Q: What does DFT-r2SCAN give for NpLuO4 [P4/mmm, no. 123]?
A: The magnetic moment per atom is 0.33 μB per atom.

Q: What does DFT-r2SCAN give for erbium orthoferrite (ErFeO3) [Pnma, no. 62] (remark: in its own antiferromagnetic order; 4f moments left out)?
A: The magnetic moment per atom is 0.00 μB per atom.

Q: What does r2SCAN+U give for CeAgMnF6 [P-31c]?
A: The magnetic moment per atom is 0.67 μB per atom.

Q: What does DFT (LDA) give for Fe2CrCSn [P4/mmm, no. 123]?
A: The magnetic moment per atom is 0.79 μB per atom.

Q: What does PBEsol+SOC give for L10 PdNi (remark: doubtful: the run may have ended in a false, metastable or unconverged electronic or spin state)?
A: The magnetic moment per atom is 0.00 μB per atom.

Q: What does DFT-r2SCAN give for MoVCuS4 [P21/c, no. 14]?
A: The magnetic moment per atom is 0.00 μB per atom.

Q: What does PBEsol+SOC give for Fe5Co2Sn [I4/mmm]?
A: The magnetic moment per atom is 1.99 μB per atom.

Q: What does r2SCAN+rVV10 give for UPdKSe3 [Cmcm, no. 63]?
A: The magnetic moment per atom is 0.00 μB per atom.

Q: What does DFT-r2SCAN give for AmGeF7 [P21]?
A: The magnetic moment per atom is 0.67 μB per atom.

Task: estimate the DFT-r2SCAN result for Rh2CuO6 [Pmn21, no. 31].
Answer: magnetic moment per atom 0.00 μB per atom

Task: estimate the r2SCANh result for Ti2CaO4 [I41/a, no. 88].
Answer: magnetic moment per atom 0.00 μB per atom

Task: estimate the DFT-HSE06 result for Ba3AsP2 [P-62m].
Answer: magnetic moment per atom 0.00 μB per atom

Task: estimate the DFT-r2SCAN result for CrZrTaC3 [Imm2].
Answer: magnetic moment per atom 0.40 μB per atom

Q: What does DFT-r2SCAN give for Pb3Pt3EuLa2 [Amm2, no. 38]?
A: The magnetic moment per atom is 0.00 μB per atom.

Q: What does DFT-r2SCAN give for AlRh5Sc2B2 [P4/mbm, no. 127]?
A: The magnetic moment per atom is 0.00 μB per atom.

Task: estimate the DFT-HSE06 result for orthorhombic perovskite terbium cobaltite.
Answer: magnetic moment per atom 1.20 μB per atom